First-principles data

compound  space group  theory  result
Sc3ZrSb4  Cmmm  r²SCAN+rVV10  unscreened free-electron (Drude) plasma energy 3.63 eV; minimum unscreened ħω_p over polarizations 3.54 eV; energy of the lowest-lying plasmon 16.02 eV; total solar absorptance of an opaque surface 56 %; luminous transmittance of a 10 nm thick film 28 %; energy width ΔE of the hyperbolic window 0.00 eV
Ti4Nb2Mo  #2  r²SCAN  unscreened free-electron (Drude) plasma energy 3.87 eV; minimum unscreened ħω_p over polarizations 3.27 eV; energy of the lowest-lying plasmon 10.33 eV; localized surface plasmon resonance quality factor −ε1/ε2 at 633 nm 0.26; total solar absorptance of an opaque surface 35 %; luminous transmittance of a 10 nm thick film 22 %
Bi3P  #160  r²SCAN+rVV10  unscreened free-electron (Drude) plasma energy 1.92 eV; minimum unscreened ħω_p over polarizations 1.76 eV; energy of the lowest-lying plasmon 15.08 eV; localized surface plasmon resonance quality factor −ε1/ε2 at 633 nm 0.02; total solar absorptance of an opaque surface 31 %; luminous transmittance of a 10 nm thick film 8 %
ZrPt5  #65  r²SCAN  unscreened free-electron (Drude) plasma energy 4.70 eV; minimum unscreened ħω_p over polarizations 3.96 eV; energy of the lowest-lying plasmon 12.60 eV; total solar absorptance of an opaque surface 39 %; luminous transmittance of a 10 nm thick film 15 %; energy width ΔE of the hyperbolic window 0.00 eV
Ag4Au2Sn  #12  r²SCAN  unscreened free-electron (Drude) plasma energy 6.06 eV; minimum unscreened ħω_p over polarizations 5.08 eV; localized surface plasmon resonance quality factor −ε1/ε2 at 633 nm 0.86; total solar absorptance of an opaque surface 28 %; luminous transmittance of a 10 nm thick film 25 %; energy width ΔE of the hyperbolic window 0.00 eV
Ba2SrIn2  #12  r²SCAN  unscreened free-electron (Drude) plasma energy 2.02 eV; minimum unscreened ħω_p over polarizations 1.68 eV; energy of the lowest-lying plasmon 8.80 eV; localized surface plasmon resonance quality factor −ε1/ε2 at 633 nm 0.14; total solar absorptance of an opaque surface 47 %; luminous transmittance of a 10 nm thick film 37 %
Sc6As3P2Se  #12  r²SCAN  unscreened free-electron (Drude) plasma energy 3.39 eV; minimum unscreened ħω_p over polarizations 3.30 eV; energy of the lowest-lying plasmon 0.81 eV; width of the transparency window above the plasmon 0.00 eV; total solar absorptance of an opaque surface 61 %; luminous transmittance of a 10 nm thick film 34 %
ScRuIrGa  #47  r²SCAN  unscreened free-electron (Drude) plasma energy 5.43 eV; minimum unscreened ħω_p over polarizations 5.16 eV; energy of the lowest-lying plasmon 13.37 eV; total solar absorptance of an opaque surface 48 %; luminous transmittance of a 10 nm thick film 28 %; energy width ΔE of the hyperbolic window 0.00 eV
Hf3AuC  #63  r²SCAN  unscreened free-electron (Drude) plasma energy 3.08 eV; minimum unscreened ħω_p over polarizations 2.09 eV; energy of the lowest-lying plasmon 16.10 eV; localized surface plasmon resonance quality factor −ε1/ε2 at 633 nm 0.08; total solar absorptance of an opaque surface 47 %; luminous transmittance of a 10 nm thick film 31 %
TiAuGa2  #63  r²SCAN  unscreened free-electron (Drude) plasma energy 2.81 eV; minimum unscreened ħω_p over polarizations 2.17 eV; energy of the lowest-lying plasmon 13.88 eV; total solar absorptance of an opaque surface 43 %; luminous transmittance of a 10 nm thick film 19 %; energy width ΔE of the hyperbolic window 0.00 eV
La2Cu2SnGe  #187  r²SCAN  unscreened free-electron (Drude) plasma energy 2.02 eV; minimum unscreened ħω_p over polarizations 0.82 eV; energy of the lowest-lying plasmon 13.05 eV; total solar absorptance of an opaque surface 51 %; luminous transmittance of a 10 nm thick film 34 %; energy width ΔE of the hyperbolic window 0.00 eV
BaNi2Bi2  #12  r²SCAN  unscreened free-electron (Drude) plasma energy 3.33 eV; minimum unscreened ħω_p over polarizations 2.76 eV; energy of the lowest-lying plasmon 11.25 eV; total solar absorptance of an opaque surface 52 %; luminous transmittance of a 10 nm thick film 40 %; energy width ΔE of the hyperbolic window 0.00 eV
Zr2GeAs  R-3m  r²SCAN  unscreened free-electron (Drude) plasma energy 4.88 eV; energy of the lowest-lying plasmon 18.04 eV; total solar absorptance of an opaque surface 50 %; luminous transmittance of a 10 nm thick film 20 %; energy width ΔE of the hyperbolic window 0.00 eV; mean imaginary part of the interband dielectric function from 800 to 2500 nm 9.1
Hf2TiNi2  #127  r²SCAN  unscreened free-electron (Drude) plasma energy 2.46 eV; minimum unscreened ħω_p over polarizations 2.03 eV; energy of the lowest-lying plasmon 8.61 eV; localized surface plasmon resonance quality factor −ε1/ε2 at 633 nm 0.21; total solar absorptance of an opaque surface 39 %; luminous transmittance of a 10 nm thick film 27 %
ScMn3Ge2  #194  r²SCAN  unscreened free-electron (Drude) plasma energy 3.02 eV; minimum unscreened ħω_p over polarizations 2.86 eV; energy of the lowest-lying plasmon 16.00 eV; total solar absorptance of an opaque surface 50 %; luminous transmittance of a 10 nm thick film 28 %; energy width ΔE of the hyperbolic window 0.00 eV
Ag3Ga2Al4  P-1  r²SCAN  unscreened free-electron (Drude) plasma energy 7.82 eV; minimum unscreened ħω_p over polarizations 7.19 eV; energy of the lowest-lying plasmon 14.16 eV; localized surface plasmon resonance quality factor −ε1/ε2 at 633 nm 1.2; total solar absorptance of an opaque surface 17 %; luminous transmittance of a 10 nm thick film 15 %